Computed values

- orthorhombic perovskite YGaO₃: HSE06 volume 10.9 Å³/atom
- CuAl₅Se₈ in No. 111: r2SCAN volume 23.8 Å³/atom
- NaCuUS₄ in No. 11: r2SCAN volume 20.8 Å³/atom
- TiTaWRh in No. 216: r2SCAN volume 15.7 Å³/atom
- CrTiF₇ in No. 20: r2SCAN+U+rVV10 volume 11.6 Å³/atom
- Ti3GeC2 in P63/mmc: r2SCAN volume 12.3 Å³/atom
- ZnGa₈Al₂ in No. 12: r2SCAN volume 17.7 Å³/atom
- Be₂Sn₂P₃As in No. 5: vdW-DF2 volume 22.1 Å³/atom